DFT results

r2SCAN with HSE06 band edges run on trigonal yttrium scandium nitride (YSc2N3) (P-3m1, #164), Sc_i center, at the chemical potential limit most favorable to the defect (remark: further charges may be stable) finished: formation energy at the VBM for charge state +1 = 3.96 eV, formation energy at the VBM for charge state 0 = 4.87 eV
SevenNet-l3i5 (machine-learned potential) run on orthorhombic zirconium iron hydride (ZrFeH) (Pmma, #51) finished: enthalpy of formation = -0.31 eV atom⁻¹
r2SCAN run on Ru5Al4Si (P4/mmm) finished: incompressibility = 233 GPa
r2SCAN run on cubic strontium zirconium iridium oxide (Sr2ZrIrO6) (Fm-3m, #225) finished: Sr-site Vzz = 0.00 ×10²¹ V/m², Zr-site Vzz = 0.00 ×10²¹ V/m², Ir-site Vzz = 0.00 ×10²¹ V/m², O-site Vzz = 6.27 ×10²¹ V/m², ηQ(O) = 0.00, O quadrupolar coupling constant CQ (absolute value) = 3.88 MHz
r2SCAN run on Mn5As (Cmmm) finished: 3d orbital population per Mn atom (occupied states) = 5.7, centre of gravity of the occupied Mn 3d states with respect to the Fermi energy = -3.02 eV, 4s orbital population per As atom (occupied states) = 1.7, centre of gravity of the occupied As 4s states with respect to the Fermi energy = -12.21 eV, 4p orbital population per As atom (occupied states) = 4.2, centre of gravity of the occupied As 4p states with respect to the Fermi energy = -4.67 eV
r2SCAN run on monoclinic lithium copper uranium sulfide (Li2Cu2US4) (C2/m, #12) finished: Li-site Vzz = 0.179 ×10²¹ V/m², ηQ(Li) = 0.15, Li quadrupolar coupling constant CQ (absolute value) = 0.174 MHz, frequency of the uppermost Li NQR line = 0.087 MHz, Cu-site Vzz = 0.37 ×10²¹ V/m², ηQ(Cu) = 0.97
r2SCAN-L run on rhombohedral ordered Rb0.8Li0.2H (R-3m, #166) finished: harmonic average of the effective mass of holes over crystal directions = 1.465 mₑ
r2SCAN run on rhombohedral ordered Sc0.4In0.4Al0.2N (R-3m, #166) finished: lowest zone-center optical phonon frequency (negative if imaginary) = 96.40 cm⁻¹, average lattice thermal conductivity at room temperature = 7.836 W/(m·K), basal-plane (⊥ c) lattice thermal conductivity at room temperature = 8.650 W/(m·K), phonon thermal conductivity along the c-axis at room temperature = 6.207 W/(m·K), average lattice thermal conductivity of the isotopically pure crystal at room temperature = 7.843 W/(m·K)
r2SCAN+rVV10 run on amorphous Ge29Sb14Se57 (at.%) (remark: a learned potential made the glass; this method failed its lab check; its conductivities tend to be low) finished: Allen–Feldman thermal conductivity κAF at room temperature = 0.173 W/(m·K), heat diffusivity at room temperature = 0.125 mm²/s
r2SCAN+rVV10 run on triclinic C14H10N4O3 (P-1, #2) finished: average atomic basin volume of carbon from Bader analysis = 9.8 Å3, average atomic basin volume of hydrogen from Bader analysis = 5.5 Å3, average atomic basin volume of oxygen from Bader analysis = 16.5 Å3, average atomic basin volume of nitrogen from Bader analysis = 11.6 Å3
r2SCAN run on orthorhombic praseodymium palladium silicide (PrPd2Si) (Pnma, #62) finished: unscreened Drude plasma energy = 2.38 eV, lowest bare plasma energy over all polarisations = 1.71 eV, lowest volume plasmon energy Ep = 13.87 eV, localized surface plasmon resonance quality factor −ε1/ε2 at 633 nm = 0.02, solar absorptance αs (opaque) = 46 %, luminous transmittance T_lum for a 10 nm thin film = 25 %
SevenNet-0 (machine-learned potential) run on tetragonal scandium palladium telluride (Sc2Pd9Te) (P4/mmm, #123) finished: shear modulus (VRH average) = 19.74 GPa, Hill-averaged Young's modulus = 56.43 GPa, elastic stiffness constant C11 = 168.6 GPa, elastic stiffness constant C12 = 117.6 GPa, elastic stiffness constant C13 = 113.3 GPa, elastic stiffness constant C33 = 170.7 GPa
r2SCAN+rVV10 run on tetragonal cesium mercury aluminum bromide (Cs2HgAlBr5) (I4mm, #107) finished: computed lowest direct bandgap including spin-orbit interaction = 3.55 eV
HSE06 + SOC run on monoclinic gold aluminum telluride (AuAlTe) (C2/m, #12) finished: ratio of electrical conductivity to relaxation time along the highest-conductivity axis at room temperature without doping = 54 ×10¹⁸ per Ω m s, ratio of electrical conductivity to relaxation time along the highest-conductivity axis at 600 K without doping = 57 ×10¹⁸ per Ω m s, ratio of electrical conductivity to relaxation time along the highest-conductivity axis at 900 K without doping = 63 ×10¹⁸ per Ω m s, undoped electrical conductivity normalised by relaxation time τ (second principal axis, 300 K) = 52 ×10¹⁸ per Ω m s, undoped electrical conductivity normalised by relaxation time τ (second principal axis, 600 K) = 55 ×10¹⁸ per Ω m s, undoped electrical conductivity normalised by relaxation time τ (second principal axis, 900 K) = 60 ×10¹⁸ per Ω m s
r2SCAN run on cubic intermetallic ScMgRhZn (F-43m, #216) finished: Mg–Rh nearest-neighbor distance = 2.78 angstrom, Sc–Zn nearest-neighbor distance = 2.78 angstrom
r2SCAN run on tetragonal intermetallic FePt4 (I4/m, #87), (121) surface plane, FePt4-terminated, with FePt4 beneath finished: change in distance of the outermost Pt atoms from the slab midplane on relaxation = 0.00 angstrom, change in distance of the outermost Fe atoms from the slab midplane on relaxation = -0.12 angstrom